Compound & Space group & Functional & DOS at the Fermi level [per eV per atom] \\
\hline
HfZrBi & #107 & r²SCAN & 0.59 \\
SrNiIrZn & #160 & r²SCAN & 0.53 \\
Mg2Pd2Ga & #15 & r²SCAN & 0.31 \\
SrPd9Ga3 & #12 & r²SCAN & 0.38 \\
MgTi5 & #8 & r²SCAN & 0.90 \\
Ca3ZrNb2N6 & C2/m & r²SCAN & 0.31 \\
CoV2S6 & #12 & r²SCAN+rVV10 & 0.15 \\
LaYMn2Si2 & #99 & r²SCAN & 0.53 \\